Within r2SCAN+SOC, electrons in C2H6N4NaO4P [C2/c] is found to have a thermoelectric power (TEP) at room temperature with doping of 1e+18 per cubic centimetre of -589 μV/K, a thermoelectric power (TEP) at room temperature with doping of 1e+19 per cubic centimetre of -391 μV/K, a thermoelectric power (TEP) at room temperature with doping of 1e+20 per cubic centimetre of -198 μV/K and a thermoelectric power (TEP) at room temperature with doping of 1e+21 per cubic centimetre of -49 μV/K.
Within HSE06+SOC, electrons in the conduction band of orthorhombic yttrium orthocobaltite is found to have a thermoelectric power (TEP) at room temperature with doping of 1e+18 per cubic centimetre of -651 μV/K, a thermoelectric power (TEP) at room temperature with doping of 1e+19 per cubic centimetre of -454 μV/K, a thermoelectric power (TEP) at room temperature with doping of 1e+20 per cubic centimetre of -263 μV/K and a thermoelectric power (TEP) at room temperature with doping of 1e+21 per cubic centimetre of -112 μV/K.
Electrons in the conduction band of orthorhombic C₁₀H₈CdCl₂N₂ [Pban] was studied in r2SCAN+SOC (remark: The electrons are so heavy that they may hop rather than move in bands, which the calculation assumes), where its thermoelectric power (TEP) at room temperature with doping of 1e+18 per cubic centimetre equals -697 μV/K, its thermoelectric power (TEP) at room temperature with doping of 1e+19 per cubic centimetre equals -499 μV/K, its thermoelectric power (TEP) at room temperature with doping of 1e+20 per cubic centimetre equals -301 μV/K and its thermoelectric power (TEP) at room temperature with doping of 1e+21 per cubic centimetre equals -101 μV/K.
Holes in the valence band of half-Heusler ScPdSb [F4̄3m] was studied in r2SCAN+SOC (remark: The undoped crystal's own electrons and holes change the coefficient by 10 μV/K or more up to 10¹⁸ per cm³ at 300 K, up to 10¹⁹ at 600 K and up to 10²⁰ at 900 K, and the second set's often at heavier doping and lower temperature too. Those values hang on the gap, and on giving electrons and holes the same relaxation time. HSE06 gives these bands a gap of 0.40 eV), where its thermoelectric power (TEP) at room temperature with doping of 1e+18 per cubic centimetre equals 418 μV/K, its thermoelectric power (TEP) at room temperature with doping of 1e+19 per cubic centimetre equals 252 μV/K, its thermoelectric power (TEP) at room temperature with doping of 1e+20 per cubic centimetre equals 100 μV/K and its thermoelectric power (TEP) at room temperature with doping of 1e+21 per cubic centimetre equals 32 μV/K.
Within HSE06+SOC, electrons in the conduction band of rhombohedral CaZrN₂ [R3̄m] is found to have a thermoelectric power (TEP) at room temperature with doping of 1e+18 per cubic centimetre of -472 μV/K, a thermoelectric power (TEP) at room temperature with doping of 1e+19 per cubic centimetre of -277 μV/K, a thermoelectric power (TEP) at room temperature with doping of 1e+20 per cubic centimetre of -109 μV/K and a thermoelectric power (TEP) at room temperature with doping of 1e+21 per cubic centimetre of -27 μV/K.
Within HSE06+SOC, electrons in zinc-blende ZnS [F-43m] is found to have a thermoelectric power (TEP) at room temperature with doping of 1e+18 per cubic centimetre of -290 μV/K and a thermoelectric power (TEP) at room temperature with doping of 1e+20 per cubic centimetre of -31 μV/K.
Within HSE06+SOC, electrons in Sr2VN3 [C2/c] is found to have a thermoelectric power (TEP) at room temperature with doping of 1e+18 per cubic centimetre of -508 μV/K, a thermoelectric power (TEP) at room temperature with doping of 1e+19 per cubic centimetre of -312 μV/K, a thermoelectric power (TEP) at room temperature with doping of 1e+20 per cubic centimetre of -136 μV/K and a thermoelectric power (TEP) at room temperature with doping of 1e+21 per cubic centimetre of -40 μV/K.
Holes in Sr2ZnZrS5 [Cmc21] was studied in r2SCAN+SOC (remark: The undoped crystal's own electrons and holes change the coefficient by 10 μV/K or more up to 10¹⁸ per cm³ at 900 K, and the second set's often at heavier doping and lower temperature too. Those values hang on the gap, and on giving electrons and holes the same relaxation time. r2SCAN usually makes a gap too narrow. HSE06 gives these bands a gap of 1.73 eV), where its thermoelectric power (TEP) at room temperature with doping of 1e+18 per cubic centimetre equals 515 μV/K, its thermoelectric power (TEP) at room temperature with doping of 1e+19 per cubic centimetre equals 322 μV/K and its thermoelectric power (TEP) at room temperature with doping of 1e+20 per cubic centimetre equals 162 μV/K.
Within HSE06+SOC, electrons in the conduction band of orthorhombic Ag₃TaSe₂S₂ [Cmm2] is found to have a thermoelectric power (TEP) at room temperature with doping of 1e+18 per cubic centimetre of -589 μV/K, a thermoelectric power (TEP) at room temperature with doping of 1e+19 per cubic centimetre of -395 μV/K, a thermoelectric power (TEP) at room temperature with doping of 1e+20 per cubic centimetre of -226 μV/K and a thermoelectric power (TEP) at room temperature with doping of 1e+21 per cubic centimetre of -79 μV/K.
Within r2SCAN+SOC, electrons in the conduction band of monoclinic Ba₂ZnSbN [P2₁/m] (remark: The undoped crystal's own electrons and holes change the coefficient by 10 μV/K or more up to 10¹⁸ per cm³ at 600 K and up to 10¹⁹ at 900 K, and the second set's often at heavier doping and lower temperature too. Those values, of which some even have their sign reversed, hang on the gap, and on giving electrons and holes the same relaxation time. r2SCAN usually makes a gap too narrow. HSE06 gives these bands a gap of 0.96 eV) is found to have a thermoelectric power (TEP) at room temperature with doping of 1e+18 per cubic centimetre of -584 μV/K, a thermoelectric power (TEP) at room temperature with doping of 1e+19 per cubic centimetre of -386 μV/K, a thermoelectric power (TEP) at room temperature with doping of 1e+20 per cubic centimetre of -192 μV/K and a thermoelectric power (TEP) at room temperature with doping of 1e+21 per cubic centimetre of -50 μV/K.
Within HSE06+SOC, holes in the valence band of tetragonal potassium antimony hexafluoride [P4₂/mcm] (remark: The holes are so heavy that they may hop rather than move in bands, which the calculation assumes) is found to have a thermoelectric power (TEP) at room temperature with doping of 1e+18 per cubic centimetre of 802 μV/K, a thermoelectric power (TEP) at room temperature with doping of 1e+19 per cubic centimetre of 604 μV/K, a thermoelectric power (TEP) at room temperature with doping of 1e+20 per cubic centimetre of 406 μV/K and a thermoelectric power (TEP) at room temperature with doping of 1e+21 per cubic centimetre of 215 μV/K.
Holes in the valence band of monoclinic NaScSi₂O₆ [C2/c] was studied in r2SCAN+SOC, where its thermoelectric power (TEP) at room temperature with doping of 1e+18 per cubic centimetre equals 601 μV/K, its thermoelectric power (TEP) at room temperature with doping of 1e+19 per cubic centimetre equals 404 μV/K, its thermoelectric power (TEP) at room temperature with doping of 1e+20 per cubic centimetre equals 216 μV/K and its thermoelectric power (TEP) at room temperature with doping of 1e+21 per cubic centimetre equals 87 μV/K.
Within r2SCAN+SOC, holes in the valence band of triclinic TaSbF₁₀ [P1̄] (remark: The holes are so heavy that they may hop rather than move in bands, which the calculation assumes) is found to have a thermoelectric power (TEP) at room temperature with doping of 1e+18 per cubic centimetre of 772 μV/K, a thermoelectric power (TEP) at room temperature with doping of 1e+19 per cubic centimetre of 574 μV/K, a thermoelectric power (TEP) at room temperature with doping of 1e+20 per cubic centimetre of 377 μV/K and a thermoelectric power (TEP) at room temperature with doping of 1e+21 per cubic centimetre of 190 μV/K.
Electrons in the conduction band of monoclinic potassium fluoroselenite (KSeO₂F) [P2₁/m] was studied in HSE06+SOC, where its thermoelectric power (TEP) at room temperature with doping of 1e+18 per cubic centimetre equals -647 μV/K, its thermoelectric power (TEP) at room temperature with doping of 1e+19 per cubic centimetre equals -448 μV/K, its thermoelectric power (TEP) at room temperature with doping of 1e+20 per cubic centimetre equals -253 μV/K and its thermoelectric power (TEP) at room temperature with doping of 1e+21 per cubic centimetre equals -93 μV/K.
Within HSE06+SOC, electrons in the conduction band of orthorhombic CuAlSeS [I2₁2₁2₁] is found to have a thermoelectric power (TEP) at room temperature with doping of 1e+18 per cubic centimetre of -308 μV/K, a thermoelectric power (TEP) at room temperature with doping of 1e+19 per cubic centimetre of -132 μV/K and a thermoelectric power (TEP) at room temperature with doping of 1e+20 per cubic centimetre of -56 μV/K.
Holes in the valence band of monoclinic Mg₂TeO₅ [C2/c] was studied in HSE06+SOC, where its thermoelectric power (TEP) at room temperature with doping of 1e+18 per cubic centimetre equals 710 μV/K, its thermoelectric power (TEP) at room temperature with doping of 1e+19 per cubic centimetre equals 512 μV/K, its thermoelectric power (TEP) at room temperature with doping of 1e+20 per cubic centimetre equals 314 μV/K and its thermoelectric power (TEP) at room temperature with doping of 1e+21 per cubic centimetre equals 124 μV/K.
Holes in lautite (CuAsS) [Pnma] was studied in HSE06+SOC, where its thermoelectric power (TEP) at room temperature with doping of 1e+18 per cubic centimetre equals 404 μV/K, its thermoelectric power (TEP) at room temperature with doping of 1e+19 per cubic centimetre equals 218 μV/K, its thermoelectric power (TEP) at room temperature with doping of 1e+20 per cubic centimetre equals 92 μV/K and its thermoelectric power (TEP) at room temperature with doping of 1e+21 per cubic centimetre equals 43 μV/K.
Within r2SCAN+SOC, holes in the valence band of tetragonal dodecacalcium hepta-aluminate (Ca₁₂Al₁₄O₃₃) [I4̄] (remark: The holes are so heavy that they may hop rather than move in bands, which the calculation assumes) is found to have a thermoelectric power (TEP) at room temperature with doping of 1e+18 per cubic centimetre of 727 μV/K, a thermoelectric power (TEP) at room temperature with doping of 1e+19 per cubic centimetre of 528 μV/K and a thermoelectric power (TEP) at room temperature with doping of 1e+20 per cubic centimetre of 328 μV/K.
Within HSE06+SOC, holes in In5SnSb3Te [P1] is found to have a thermoelectric power (TEP) at room temperature with doping of 1e+18 per cubic centimetre of 335 μV/K, a thermoelectric power (TEP) at room temperature with doping of 1e+19 per cubic centimetre of 221 μV/K, a thermoelectric power (TEP) at room temperature with doping of 1e+20 per cubic centimetre of 77 μV/K and a thermoelectric power (TEP) at room temperature with doping of 1e+21 per cubic centimetre of 25 μV/K.
Electrons in the conduction band of tetragonal CsRb₂PdF₅ [P4/mbm] was studied in HSE06+SOC (remark: The electrons are so heavy that they may hop rather than move in bands, which the calculation assumes), where its thermoelectric power (TEP) at room temperature with doping of 1e+18 per cubic centimetre equals -796 μV/K, its thermoelectric power (TEP) at room temperature with doping of 1e+19 per cubic centimetre equals -598 μV/K, its thermoelectric power (TEP) at room temperature with doping of 1e+20 per cubic centimetre equals -399 μV/K and its thermoelectric power (TEP) at room temperature with doping of 1e+21 per cubic centimetre equals -194 μV/K.
Holes in the valence band of rhombohedral Mg₂TeS [R3m] was studied in HSE06+SOC, where its thermoelectric power (TEP) at room temperature with doping of 1e+18 per cubic centimetre equals 490 μV/K, its thermoelectric power (TEP) at room temperature with doping of 1e+19 per cubic centimetre equals 294 μV/K, its thermoelectric power (TEP) at room temperature with doping of 1e+20 per cubic centimetre equals 111 μV/K and its thermoelectric power (TEP) at room temperature with doping of 1e+21 per cubic centimetre equals 17 μV/K.
Electrons in the conduction band of rhombohedral InAl(BO₃)₂ [R3̄] was studied in HSE06+SOC, where its thermoelectric power (TEP) at room temperature with doping of 1e+18 per cubic centimetre equals -434 μV/K, its thermoelectric power (TEP) at room temperature with doping of 1e+19 per cubic centimetre equals -241 μV/K, its thermoelectric power (TEP) at room temperature with doping of 1e+20 per cubic centimetre equals -85 μV/K and its thermoelectric power (TEP) at room temperature with doping of 1e+21 per cubic centimetre equals -21 μV/K.
Within HSE06+SOC, electrons in the conduction band of tetragonal CaTe₂ [I4/mcm] is found to have a thermoelectric power (TEP) at room temperature with doping of 1e+18 per cubic centimetre of -620 μV/K, a thermoelectric power (TEP) at room temperature with doping of 1e+19 per cubic centimetre of -423 μV/K, a thermoelectric power (TEP) at room temperature with doping of 1e+20 per cubic centimetre of -236 μV/K and a thermoelectric power (TEP) at room temperature with doping of 1e+21 per cubic centimetre of -104 μV/K.
Electrons in GaF3 [R-3c] was studied in r2SCAN+SOC, where its thermoelectric power (TEP) at room temperature with doping of 1e+18 per cubic centimetre equals -407 μV/K, its thermoelectric power (TEP) at room temperature with doping of 1e+19 per cubic centimetre equals -216 μV/K and its thermoelectric power (TEP) at room temperature with doping of 1e+20 per cubic centimetre equals -70 μV/K.
Within HSE06+SOC, electrons in AsS2 [P-1] is found to have a thermoelectric power (TEP) at room temperature with doping of 1e+18 per cubic centimetre of -603 μV/K, a thermoelectric power (TEP) at room temperature with doping of 1e+19 per cubic centimetre of -406 μV/K, a thermoelectric power (TEP) at room temperature with doping of 1e+20 per cubic centimetre of -218 μV/K and a thermoelectric power (TEP) at room temperature with doping of 1e+21 per cubic centimetre of -70 μV/K.
Within HSE06+SOC, electrons in scheelite-type YVO4 [I41/a] is found to have a thermoelectric power (TEP) at room temperature with doping of 1e+18 per cubic centimetre of -726 μV/K, a thermoelectric power (TEP) at room temperature with doping of 1e+19 per cubic centimetre of -528 μV/K, a thermoelectric power (TEP) at room temperature with doping of 1e+20 per cubic centimetre of -332 μV/K and a thermoelectric power (TEP) at room temperature with doping of 1e+21 per cubic centimetre of -158 μV/K.
Within r2SCAN+SOC, holes in the valence band of cubic Y₃Cu₃Sb₄ [I4̄3d] (remark: The undoped crystal's own electrons and holes change the coefficient by 10 μV/K or more up to 10¹⁹ per cm³ at 600 K and up to 10²⁰ at 900 K, and the second set's often at heavier doping and lower temperature too. Those values, of which some even have their sign reversed, hang on the gap, and on giving electrons and holes the same relaxation time. r2SCAN usually makes a gap too narrow. HSE06 gives these bands a gap of 0.51 eV) is found to have a thermoelectric power (TEP) at room temperature with doping of 1e+18 per cubic centimetre of 552 μV/K, a thermoelectric power (TEP) at room temperature with doping of 1e+19 per cubic centimetre of 359 μV/K, a thermoelectric power (TEP) at room temperature with doping of 1e+20 per cubic centimetre of 174 μV/K and a thermoelectric power (TEP) at room temperature with doping of 1e+21 per cubic centimetre of 49 μV/K.
Within r2SCAN+SOC, electrons in BaAsF [Cmcm] (remark: The undoped crystal's own electrons and holes change the coefficient by 10 μV/K or more up to 10²¹ per cm³ at 300 K, up to 10²¹ at 600 K and up to 10²¹ at 900 K, and the second set's often at heavier doping and lower temperature too. Those values, of which some even have their sign reversed, hang on the overlap, and on giving electrons and holes the same relaxation time. r2SCAN can close a real gap. HSE06 gives these bands no gap) is found to have a thermoelectric power (TEP) at room temperature with doping of 1e+18 per cubic centimetre of -2 μV/K, a thermoelectric power (TEP) at room temperature with doping of 1e+19 per cubic centimetre of -2 μV/K, a thermoelectric power (TEP) at room temperature with doping of 1e+20 per cubic centimetre of -5 μV/K and a thermoelectric power (TEP) at room temperature with doping of 1e+21 per cubic centimetre of -2 μV/K.
Electrons in the conduction band of trigonal calcium tantalum aluminum silicate (Ca₃Al₃TaSi₂O₁₄) [P321] was studied in HSE06+SOC, where its thermoelectric power (TEP) at room temperature with doping of 1e+18 per cubic centimetre equals -738 μV/K, its thermoelectric power (TEP) at room temperature with doping of 1e+19 per cubic centimetre equals -540 μV/K, its thermoelectric power (TEP) at room temperature with doping of 1e+20 per cubic centimetre equals -344 μV/K and its thermoelectric power (TEP) at room temperature with doping of 1e+21 per cubic centimetre equals -155 μV/K.
Electrons in the conduction band of monoclinic HfB₂O₅ [P2₁/c] was studied in r2SCAN+SOC, where its thermoelectric power (TEP) at room temperature with doping of 1e+18 per cubic centimetre equals -625 μV/K, its thermoelectric power (TEP) at room temperature with doping of 1e+19 per cubic centimetre equals -428 μV/K, its thermoelectric power (TEP) at room temperature with doping of 1e+20 per cubic centimetre equals -237 μV/K and its thermoelectric power (TEP) at room temperature with doping of 1e+21 per cubic centimetre equals -92 μV/K.
Within r2SCAN+SOC, electrons in the conduction band of trigonal SnAs₄Se₇ [P3̄m1] (remark: The undoped crystal's own electrons and holes change the coefficient by 10 μV/K or more up to 10¹⁹ per cm³ at 600 K and up to 10¹⁹ at 900 K, and the second set's often at heavier doping and lower temperature too. Those values hang on the gap, and on giving electrons and holes the same relaxation time. r2SCAN usually makes a gap too narrow. HSE06 gives these bands a gap of 0.42 eV) is found to have a thermoelectric power (TEP) at room temperature with doping of 1e+18 per cubic centimetre of -323 μV/K, a thermoelectric power (TEP) at room temperature with doping of 1e+19 per cubic centimetre of -139 μV/K, a thermoelectric power (TEP) at room temperature with doping of 1e+20 per cubic centimetre of -49 μV/K and a thermoelectric power (TEP) at room temperature with doping of 1e+21 per cubic centimetre of -68 μV/K.
Holes in the valence band of hexagonal RbCd(CO₃)F [P6̄m2] was studied in r2SCAN+SOC (remark: The holes are so heavy that they may hop rather than move in bands, which the calculation assumes), where its thermoelectric power (TEP) at room temperature with doping of 1e+18 per cubic centimetre equals 779 μV/K, its thermoelectric power (TEP) at room temperature with doping of 1e+19 per cubic centimetre equals 581 μV/K, its thermoelectric power (TEP) at room temperature with doping of 1e+20 per cubic centimetre equals 383 μV/K and its thermoelectric power (TEP) at room temperature with doping of 1e+21 per cubic centimetre equals 196 μV/K.